DFT results

ordered Mg0.75Zn0.25S (P-43m) was studied in PET-MAD-S 1.6 (machine-learned potential), where its excess enthalpy over a mechanical mixture of F-43m ZnS and F-43m MgS equals 8.656 meV atom⁻¹.